Within r2SCAN, a (10-10)-oriented CsV$_{3}$O$_{12}$Se$_{2}$ surface (P6$_{3}$) (terminated by 2 O, with O beneath) is found to have a filled surface states above valence top of 0.50 eV, an empty surface states below conduction bottom of 0.96 eV and a tensile surface stress averaged over directions of 0.2 N/m.

Within r2SCAN+rVV10, a (1-11)-oriented C$_{24}$H$_{28}$B$_{2}$CaN$_{16}$O$_{2}$ surface (P-1) (terminated by H (out of CH$_{2}$), with CN (out of C$_{2}$H$_{2}$N), H, C$_{2}$H$_{2}$N, CH$_{2}$ (out of C$_{2}$H$_{2}$N), H, C$_{2}$N, H, CH (out of CH$_{2}$) and HO beneath) is found to have a filled surface states above valence top of 0.83 eV and a tensile surface stress averaged over directions of 0.0 N/m.

Within r2SCAN, a (21-34)-oriented AlLu$_{3}$O$_{6}$ surface (R-3) (LuO-terminated, with LuO$_{2}$ beneath) is found to have a filled surface states above valence top of 0.74 eV, an empty surface states below conduction bottom of 1.33 eV and a tensile surface stress averaged over directions of 0.3 N/m.

Within r2SCAN+rVV10, the (010) surface of Ag2ZnI4 (Pmn21) (ending in 2 I over Zn) is found to have a filled surface states above valence top of 0.43 eV and a tensile surface stress averaged over directions of 0.3 N/m.

Within r2SCAN, a (21-1)-oriented GaIn$_{7}$O$_{12}$ surface (C2/c) (terminated by 3 O, with 2 O beneath) is found to have a filled surface states above valence top of 0.34 eV and a tensile surface stress averaged over directions of 2.0 N/m.

a (010)-oriented Cs$_{2}$Ge$_{2}$Se$_{5}$ surface (C2/c) (Se-terminated, with 2 Se beneath) was studied in r2SCAN+rVV10, where its filled surface states above valence top equals 0.18 eV and its tensile surface stress averaged over directions equals 0.1 N/m.

Within r2SCAN, a (010)-oriented NbRhCa$_{2}$O$_{6}$ surface (P2$_{1}$/c) (terminated by 2 O, with Ca beneath) is found to have a filled surface states above valence top of 0.41 eV, an empty surface states below conduction bottom of 0.17 eV and a tensile surface stress averaged over directions of 0.3 N/m.